Computed values

Pt2FeAl (Pmmm, #47) was studied in r²SCAN, where its ⟨q_Bader⟩(Pt) equals -1.43 e, its ⟨q_Bader⟩(Fe) equals 0.75 e and its ⟨q_Bader⟩(Al) equals 2.10 e.

Within r²SCAN, BaSr12 (I4/m, #87) is found to have a ⟨q_Bader⟩(Ba) of 0.44 e and a ⟨q_Bader⟩(Sr) of -0.04 e.

Within r²SCAN, ZrNiCuAl (F-43m, #216) is found to have a ⟨q_Bader⟩(Zr) of 1.49 e, a ⟨q_Bader⟩(Ni) of -1.43 e, a ⟨q_Bader⟩(Cu) of -1.04 e and a ⟨q_Bader⟩(Al) of 0.98 e.

Within r²SCAN, LiBa2AlSi2 (Ibam, #72) is found to have a ⟨q_Bader⟩(Li) of 0.85 e, a ⟨q_Bader⟩(Ba) of 1.14 e, a ⟨q_Bader⟩(Al) of 1.45 e and a ⟨q_Bader⟩(Si) of -2.30 e.